## orthorhombic CaB$_{4}$S$_{7}$ [No. 31]
DFT-r2SCAN results
vib. entropy (50 K): 13 J/(mol K)
vib. entropy (100 K): 52 J/(mol K)
vib. entropy (200 K): 140 J/(mol K)
vib. entropy (298 K): 218 J/(mol K)
vib. entropy (600 K): 394 J/(mol K)
vib. entropy (1000 K): 538 J/(mol K)

## cubic Ca$_{3}$Ir$_{4}$Ge$_{4}$ [No. 217]
DFT-r2SCAN results
vib. entropy (50 K): 50 J/(mol K)
vib. entropy (100 K): 145 J/(mol K)
vib. entropy (200 K): 296 J/(mol K)
vib. entropy (298 K): 397 J/(mol K)
vib. entropy (600 K): 583 J/(mol K)
vib. entropy (1000 K): 722 J/(mol K)

## tetragonal V$_{4}$Co$_{5}$As$_{5}$ [No. 82]
DFT-r2SCAN results
vib. entropy (50 K): 14 J/(mol K)
vib. entropy (100 K): 74 J/(mol K)
vib. entropy (200 K): 224 J/(mol K)
vib. entropy (298 K): 340 J/(mol K)
vib. entropy (600 K): 570 J/(mol K)
vib. entropy (1000 K): 745 J/(mol K)

## monoclinic K$_{2}$Sb$_{4}$S$_{7}$ [No. 15]
r2SCAN+rVV10 results
vib. entropy (50 K): 77 J/(mol K)
vib. entropy (100 K): 188 J/(mol K)
vib. entropy (200 K): 360 J/(mol K)
vib. entropy (298 K): 477 J/(mol K)
vib. entropy (600 K): 696 J/(mol K)
vib. entropy (1000 K): 859 J/(mol K)

## cubic Tm$_{3}$PbC [No. 221]
DFT-r2SCAN results
vib. entropy (50 K): 31.5 J/(mol K)
vib. entropy (100 K): 81.0 J/(mol K)
vib. entropy (200 K): 148.0 J/(mol K)
vib. entropy (298 K): 192.0 J/(mol K)
vib. entropy (600 K): 275.0 J/(mol K)
vib. entropy (1000 K): 338.0 J/(mol K)

## inverse trirutile Cr2WO6 [P42/mnm]
r2SCAN+U results
vib. entropy (50 K): 4.5 J/(mol K)
vib. entropy (100 K): 24.3 J/(mol K)
vib. entropy (200 K): 81.0 J/(mol K)
vib. entropy (298 K): 136.8 J/(mol K)
vib. entropy (600 K): 266.4 J/(mol K)
vib. entropy (1000 K): 374.4 J/(mol K)

## C2H12ClNNa2O8P2 [P21/m]
r2SCAN+rVV10 results
vib. entropy (50 K): 28 J/(mol K)
vib. entropy (100 K): 98 J/(mol K)
vib. entropy (200 K): 244 J/(mol K)
vib. entropy (298 K): 364 J/(mol K)
vib. entropy (600 K): 652 J/(mol K)
vib. entropy (1000 K): 918 J/(mol K)

## orthorhombic MgBeTe$_{2}$ [No. 31]
r2SCAN+rVV10 results
vib. entropy (50 K): 20.0 J/(mol K)
vib. entropy (100 K): 49.2 J/(mol K)
vib. entropy (200 K): 96.0 J/(mol K)
vib. entropy (298 K): 129.6 J/(mol K)
vib. entropy (600 K): 195.2 J/(mol K)
vib. entropy (1000 K): 245.2 J/(mol K)